DFT results

| compound | symmetry | method | result |
|---|---|---|---|
| HfPt₂S₅Se | P3m1, no. 156 | LDA | conventional cell volume 167.7 Å³; number of formula units Z 1 |
| UB₂O₆ | C2/c, no. 15 | HSE06+D3 | volume of the conventional unit cell 454.0 Å³; number of atoms in the cell 36; volume per atom 12.61 Å³ |
| Hf₆SnSi | Pm3̄, no. 200 | LDA | volume of the unit cell 155.0 Å³; number of formula units Z 1 |
| Co₂Al₃ | I4/mmm, no. 139 | r²SCAN+rVV10 | volume of the unit cell (Z = 2) 121.2 Å³ |